Q: What does r2SCAN meta-GGA give for YSc3P4 [Cmmm]?
A: The ε_1 at 633 nm is 8.1 and the dielectric loss factor ε″ at 633 nm wavelength is 13.

Q: What does r2SCAN meta-GGA give for CuIn2 [C2/c]?
A: The ε_1 at 633 nm is -29 and the dielectric loss factor ε″ at 633 nm wavelength is 30.

Q: What does r2SCAN meta-GGA give for MoGe2 [Pnma]?
A: The ε_1 at 633 nm is 24 and the dielectric loss factor ε″ at 633 nm wavelength is 11.

Q: What does r2SCAN+rVV10 give for Ba3Pd2Bi7 [Cmmm]?
A: The ε_1 at 633 nm is -4.2 and the dielectric loss factor ε″ at 633 nm wavelength is 18.

Task: estimate the r2SCAN meta-GGA result for YPtZnAl2 [I4mm].
Answer: ε_1 at 633 nm -6.6 and dielectric loss factor ε″ at 633 nm wavelength 14

Task: estimate the r2SCAN meta-GGA result for In3Ga11 [Immm].
Answer: ε_1 at 633 nm -50 and dielectric loss factor ε″ at 633 nm wavelength 28

Q: What does r2SCAN meta-GGA give for SrPd3Si [Imma]?
A: The ε_1 at 633 nm is 2.7 and the dielectric loss factor ε″ at 633 nm wavelength is 19.

Task: estimate the r2SCAN meta-GGA result for Rh2Te [P-62m].
Answer: ε_1 at 633 nm 1.0 and dielectric loss factor ε″ at 633 nm wavelength 21

Q: What does r2SCAN meta-GGA give for ZrTi2W [P4/mmm]?
A: The ε_1 at 633 nm is -3.0 and the dielectric loss factor ε″ at 633 nm wavelength is 20.

Q: What does r2SCAN meta-GGA give for YNi4B2 [P42/mnm]?
A: The ε_1 at 633 nm is -7.6 and the dielectric loss factor ε″ at 633 nm wavelength is 21.

Task: estimate the r2SCAN meta-GGA result for LaYIr2P2O2 [P4mm].
Answer: ε_1 at 633 nm 7.7 and dielectric loss factor ε″ at 633 nm wavelength 5.5

Task: estimate the r2SCAN meta-GGA result for TiCoCuGa [F-43m].
Answer: ε_1 at 633 nm 1.1 and dielectric loss factor ε″ at 633 nm wavelength 16

Q: What does r2SCAN+rVV10 give for YbMg2Bi2 [P-3m1]?
A: The ε_1 at 633 nm is 15 and the dielectric loss factor ε″ at 633 nm wavelength is 3.0.

Q: What does r2SCAN meta-GGA give for TiFe3 [Cmcm]?
A: The ε_1 at 633 nm is 3.8 and the dielectric loss factor ε″ at 633 nm wavelength is 24.

Q: What does r2SCAN meta-GGA give for PdPt9Ga2 [P4/mmm]?
A: The ε_1 at 633 nm is -9.2 and the dielectric loss factor ε″ at 633 nm wavelength is 28.

Q: What does r2SCAN meta-GGA give for TaV4Mo5 [P4/mmm]?
A: The ε_1 at 633 nm is -0.86 and the dielectric loss factor ε″ at 633 nm wavelength is 27.